DFT results

Boltzmann equation in the hybrid HSE06 run on orthorhombic Cu2SiTe2S (Cmc21), temperature: 300 finished: mean lattice thermal conductivity at 300 K by the Boltzmann equation in HSE06 = 3.62 W/(m K), lattice thermal conductivity in its worst direction at 300 K by the Boltzmann equation in HSE06 = 3.12 W/(m K), ratio of the best direction's lattice thermal conductivity to the worst's at 300 K by the Boltzmann equation in HSE06 = 1.37, mean width of the phonons, as a share of their frequency, at 300 K by the Boltzmann equation in HSE06 = 2.66 %, share of the lattice thermal conductivity that is tunnelling between modes at 300 K by the Boltzmann equation in HSE06 = 2.29 %
Boltzmann equation in the hybrid HSE06 run on triclinic Sc4MgLi2Ge2Si6O24 (P-1), temperature: 300 finished: mean lattice thermal conductivity at 300 K by the Boltzmann equation in HSE06 = 3.71 W/(m K), mean width of the phonons, as a share of their frequency, in HSE06 at 300 K = 2.4 %, share of the lattice thermal conductivity that is tunnelling between modes at 300 K by the Boltzmann equation in HSE06 = 19.15 %